First-principles data

compound, case, theory, remark, VBM depth below vacuum [eV]
Sb2SSeTe, isolated sheet, PBE+D3(BJ), doubtful, 5.8